## cubic perovskite sodium magnesium hydride
r²SCAN results
remark: the crystal is unstable
energy cost of H2 loss: 0.83 eV per molecule

## SnAg7 [Fm-3m]
r²SCAN+rVV10 results
bulk modulus B_0: 106 GPa

## InAs(110) [F-43m] on top of La2Zr2O7(110) [Fd-3m]
r²SCAN+rVV10 results
work per unit area to separate the interface into two free surfaces: 0.531 J/m²
shortest interatomic distance across the interface: 2.12 Å
interface dipole potential: 1.18 eV

## C10H8I2N2Pt [C2/c], P = 0.5 GPa
DD-r²SCANH results
computed lowest direct bandgap: 3.468 eV

## In5SrBa4 [P4/mmm]
r²SCAN results
NN Sr–In separation: 3.52 Å
NN Ba–In separation: 3.69 Å

## Al6C3N2 [R-3m]
Boltzmann equation in r²SCAN results
r2SCAN BTE coherent share of κ_lat at 300 K: 0.88 %
mean relative spectral width of the phonon modes at 300 K from Boltzmann transport theory at the r²SCAN level: 0.74 %

## Al2Ga2Au3CuTe8 [P-4]
Boltzmann equation in r²SCAN results
mean relative spectral width of the phonon modes at 300 K from Boltzmann transport theory at the r²SCAN level: 7.15 %
mean κ_lat at T = 300 K obtained by solving the phonon Boltzmann equation with r2SCAN force constants: 0.38 W m⁻¹ K⁻¹

## Ti2O9P2 [P-1], tantalum incorporated on the titanium sublattice, Wyck. 2i, x/a = 0.28, y/b = 0.77, z/c = 0.15
r²SCAN with HSE06 band edges results
remark: further charges may be stable
zero-phonon energy for hole capture at a centre of charge 0: 3.54 eV
E_rel (h⁺ capture at q = 0): 1.17 eV
average phonon energy for hole capture in charge state 0: 104 meV
lower bound on the Huang–Rhys factor S for hole capture in charge state 0: 11.3
classical activation energy for non-radiative capture of a hole by the defect with charge 0: 1.19 eV
emission peak energy for radiative hole capture in charge state 0: 2.37 eV